Simulation summary

Nb3Mo3AlSn (space group R3); r²SCAN; mean net atomic charge of Nb from Bader analysis 0.53 e; mean net atomic charge of Mo from Bader analysis -0.44 e; mean net atomic charge of Al from Bader analysis 0.46 e; mean net atomic charge of Sn from Bader analysis -0.71 e
Ni2PtSe4 (space group P-1); r²SCAN; width of the hyperbolic frequency range 0.00 eV; average interband contribution to Im(ε) in the 800–2500 nm range 31
CrSnF4 (space group C2/c); r²SCAN+U; VB effective density of states at 300 K 1.4e+20 per cm³; energy offset ΔE to the next same-spin valence band 0.13 eV; energy separation between the spin-up and spin-down valence-band maxima 1.88 eV
Ba3Hf2S7 (space group I4/mmm), (001) surface, ending in S over Ba, from the bulk band edges; HSE; surface IP 4.69 eV
SrGeO3 (space group Pm-3m); r²SCAN (remark: without LO-TO splitting); ω_max(Γ) 615 cm-1
La8P3Se5 (space group R-3m); GGA-PBEsol; DOS near E_F (about ±0.4 eV) 0.432 states/eV per atom
ordered AgZnInTe0.5Se2.5 (space group P1); r²SCAN; average distance d_avg from Se to the 4 nearest atoms 2.587 Å
LiInGeO4 (space group Pnma), electrons; HSE06 with spin–orbit coupling; maximum power factor divided by relaxation time at 600 K 6.7 ×10¹⁰ W/(m K² s); maximum power factor divided by relaxation time at 900 K 12 ×10¹⁰ W/(m K² s)
CuMg2Cl6 (space group C2/m); r²SCAN+rVV10; energy above hull (E_hull) 29 meV/atom; cohesive energy (E_coh) 3.46 eV atom⁻¹; ρ_calc 2.79 g/cc
SrLa2Cr2O7 (space group I4/mmm); r²SCAN+U shifted to the HSE06 gap; long-wavelength refractive index 2.12; high-frequency relative permittivity 4.49; real refractive index (589 nm) 2.17; long-wavelength refractive-index anisotropy 0.043; birefringence at a wavelength of 589 nm 0.047; Abbe number 31
KTlCoI4 (space group P21/m); r²SCAN+U+rVV10; absolute value of the spin moment μ_S at the Co site (SOC included) 2.57 μ_B
La3BO3N2 (space group Pnma), C-on-N substitution, Wyckoff 4c, x = 0.24, y = 0.25, z = 0.3; r²SCAN with HSE06 band edges; number of unpaired electrons (q = +2) 1; number of unpaired electrons (q = +1) 0.00; number of unpaired electrons (q = 0) 1; number of unpaired electrons (q = -1) 0.00